1. monoclinic ZrTaTi₂Si₄ [#6]: PET-OMAD-S (machine-learned potential) unit cell volume 122.7 Å³, number of atoms in the cell 8